Simulation summary

Crystal  Space group  Case  Theory  Result
Be₂LiNa₃F₈  P2₁/m, monoclinic  element: Li  a learned potential, harmonic, on a structure that the potential relaxed and DFT didn't  frequency of the softest zone-centre optic mode with a machine-learning interatomic potential (negative when imaginary) -118 cm⁻¹; highest Γ-point phonon frequency without LO-TO splitting (machine-learning potential) 897 cm⁻¹; minimum phonon frequency over cell-doubling q-points with a machine-learned interatomic potential (negative values denote imaginary frequencies) -118 cm⁻¹; largest imaginary phonon frequency from a machine-learning potential (given as negative, 0 if none) -118 cm⁻¹; maximum phonon frequency (machine-learning potential) 980 cm⁻¹
aluminium triiodide  P2₁/c, monoclinic  -  a learned potential, harmonic, on a structure that the potential relaxed and DFT didn't  frequency of the softest zone-centre optic mode with a machine-learning interatomic potential (negative when imaginary) 26 cm⁻¹; highest Γ-point phonon frequency without LO-TO splitting (machine-learning potential) 427 cm⁻¹; minimum phonon frequency over cell-doubling q-points with a machine-learned interatomic potential (negative values denote imaginary frequencies) 15 cm⁻¹; largest imaginary phonon frequency from a machine-learning potential (given as negative, 0 if none) 0 cm⁻¹; maximum phonon frequency (machine-learning potential) 433 cm⁻¹; ⟨ωph⟩ (ML potential) 131 cm⁻¹
Y2IrPtP2  P-6m2  -  PET-OMAD, harmonic (on a structure that the potential relaxed and DFT didn't)  frequency of the softest zone-centre optic mode with a machine-learning interatomic potential (negative when imaginary) 76 cm⁻¹; highest Γ-point phonon frequency without LO-TO splitting (machine-learning potential) 347 cm⁻¹; minimum phonon frequency over cell-doubling q-points with a machine-learned interatomic potential (negative values denote imaginary frequencies) 41 cm⁻¹; largest imaginary phonon frequency from a machine-learning potential (given as negative, 0 if none) 0 cm⁻¹; maximum phonon frequency (machine-learning potential) 384 cm⁻¹; ⟨ωph⟩ (ML potential) 173 cm⁻¹
SnInCsTe₄  C2, monoclinic  element: In  PET-OMAD, harmonic (on a structure that the potential relaxed and DFT didn't)  frequency of the softest zone-centre optic mode with a machine-learning interatomic potential (negative when imaginary) 16 cm⁻¹; highest Γ-point phonon frequency without LO-TO splitting (machine-learning potential) 202 cm⁻¹; minimum phonon frequency over cell-doubling q-points with a machine-learned interatomic potential (negative values denote imaginary frequencies) -9 cm⁻¹; largest imaginary phonon frequency from a machine-learning potential (given as negative, 0 if none) -9 cm⁻¹; maximum phonon frequency (machine-learning potential) 204 cm⁻¹
Be₂ScC₂  P3̄m1, trigonal  element: C  PET-MAD, harmonic (on a structure that the potential relaxed and DFT didn't)  frequency of the softest zone-centre optic mode with a machine-learning interatomic potential (negative when imaginary) 321 cm⁻¹; highest Γ-point phonon frequency without LO-TO splitting (machine-learning potential) 714 cm⁻¹; minimum phonon frequency over cell-doubling q-points with a machine-learned interatomic potential (negative values denote imaginary frequencies) 179 cm⁻¹; largest imaginary phonon frequency from a machine-learning potential (given as negative, 0 if none) 0 cm⁻¹; maximum phonon frequency (machine-learning potential) 714 cm⁻¹; ⟨ωph⟩ (ML potential) 479 cm⁻¹
RbNaSiO3  P21  -  a learned potential, harmonic, on a structure that the potential relaxed and DFT didn't  frequency of the softest zone-centre optic mode with a machine-learning interatomic potential (negative when imaginary) 45 cm⁻¹; highest Γ-point phonon frequency without LO-TO splitting (machine-learning potential) 1051 cm⁻¹; minimum phonon frequency over cell-doubling q-points with a machine-learned interatomic potential (negative values denote imaginary frequencies) 33 cm⁻¹; largest imaginary phonon frequency from a machine-learning potential (given as negative, 0 if none) 0 cm⁻¹; maximum phonon frequency (machine-learning potential) 1113 cm⁻¹; ⟨ωph⟩ (ML potential) 379 cm⁻¹
GaBaH₅  F4̄3m, cubic  -  a learned potential, harmonic, on a structure that the potential relaxed and DFT didn't  frequency of the softest zone-centre optic mode with a machine-learning interatomic potential (negative when imaginary) 125 cm⁻¹; highest Γ-point phonon frequency without LO-TO splitting (machine-learning potential) 1884 cm⁻¹; minimum phonon frequency over cell-doubling q-points with a machine-learned interatomic potential (negative values denote imaginary frequencies) 49 cm⁻¹; largest imaginary phonon frequency from a machine-learning potential (given as negative, 0 if none) 0 cm⁻¹; maximum phonon frequency (machine-learning potential) 1884 cm⁻¹; ⟨ωph⟩ (ML potential) 737 cm⁻¹
PBrCl₄  P4̄3m, cubic  -  PET-MAD, harmonic (on a structure that the potential relaxed and DFT didn't)  frequency of the softest zone-centre optic mode with a machine-learning interatomic potential (negative when imaginary) 64 cm⁻¹; highest Γ-point phonon frequency without LO-TO splitting (machine-learning potential) 583 cm⁻¹; minimum phonon frequency over cell-doubling q-points with a machine-learned interatomic potential (negative values denote imaginary frequencies) -20 cm⁻¹; largest imaginary phonon frequency from a machine-learning potential (given as negative, 0 if none) -20 cm⁻¹; maximum phonon frequency (machine-learning potential) 596 cm⁻¹